Calculated properties

With hybrid DFT (HSE06), we obtain for a F_O center in lanthanum-silicon-oxygen glass (18.2 at.% La, 18.2 at.% Si and 63.6 at.% O) (mean over sites, Fermi level at the valence band's top, against F2 molecules and O2 molecules) (remark: this method failed its lab check; a learned potential made the glass) a formation energy of the defect with charge +1 of -4.02 eV.

Calculations on Ni7Sb3 in C2/m, no. 12 with DFT (r2SCAN) yield an average Bader volume per Ni atom of 11.7 Å3 and an average Bader volume per Sb atom of 17.4 Å3.

With DFT (r2SCAN), we obtain for the (11-1) face of YAgW2O8 in C2/m, no. 12 (top layer Ag, then a half-occupied layer of O, a half-occupied layer of O and O) an outward displacement of the outermost Ag atoms relative to the slab centre of -0.41 Å.

Calculations on Ag2Al2TeS3 in C2, no. 5 with DFT (r2SCAN) (remark: signs depend on the cell's orientation) yield a piezoelectric modulus d14 of 1.2 pC/N, a piezoelectric modulus d16 of 7.8 pC/N, a piezoelectric modulus d21 of 7.7 pC/N, a piezoelectric modulus d22 of -0.1 pC/N, a piezoelectric modulus d23 of -5.6 pC/N and a piezoelectric modulus d25 of -2.3 pC/N.

Calculations on hafnium(IV) selenide in P-3m1, no. 164 with strained cells' levels (r2SCAN, without spin-orbit coupling) yield a deformation potential constant for holes of 3.1 eV.

Calculations on HfPdZnIn in F-43m, no. 216 with DFT (r2SCAN) yield an unscreened free-electron (Drude) plasma energy of 5.25 eV, a first (lowest) plasmon energy of 13.19 eV, an interband transition threshold of 0.67 eV, a −ε′/ε″ (633 nm) of 0.03, a total solar absorptance of an opaque surface of 46 % and a visible transmittance T_vis at a film thickness of 10 nm of 31 %.

With r2SCAN+rVV10, we obtain for C13H3BBr6F2N2S in P-1, no. 2 an electron effective mass me* at 5° to [101] of 11 m₀, an electron effective mass me* at 11° to [110] of 29 m₀ and an electron effective mass me* at 6° to [1−1−1] of 36 m₀.

Calculations on LaMgPt2Ga in I-4m2, no. 119 with DFT (r2SCAN) yield a colour parameter L* of 75, a CIE a* of 7, a CIELAB yellow-blue coordinate b* of 13 and a chroma in the CIE L*a*b* colour space of 15.

Calculations on W0.53B0.37N0.05Ta0.05 glass with DFT (r2SCAN) (remark: a learned potential made the glass) yield a harmonic heat capacity at 500 K of 0.204 J/(g K) and a harmonic heat capacity at 600 K of 0.210 J/(g K).

With DD-RSH-CAM, we obtain for a Nb_Ga center in IGZO in R3m, no. 160 (remark: further charges may be stable) a 300 K emission peak width (FWHM) for capture of a VBM hole by the +1 charge state of 0.72 eV.

Calculations on HgSi2O5 in P2_1/c, no. 14 with DFT (r2SCAN) yield a density ρ of 4.61 g/cm³, an E_hull (compound itself excluded from the hull) of 41 meV/atom and a cohesive energy per atom of 5.33 eV per atom.

With SCAN, we obtain for Pd2Pb in P63/mmc (remark: doubtful: it includes the strain energy of another functional's geometry) a formation enthalpy of -0.2 eV per atom.